r2SCAN gives Zr2Mn3Al (#12) an elastic modulus c44 of 73.3 GPa, an elastic modulus c55 of 76.2 GPa, an elastic modulus c66 of 85.3 GPa, an elastic modulus c15 of -6.2 GPa, an elastic modulus c25 of 3.8 GPa and an elastic modulus c35 of 4.0 GPa.